DFT results

We ran r²SCAN on I1 In1 Se1 (R3m) and found that its total spin moment is 0.00 μB/formula unit.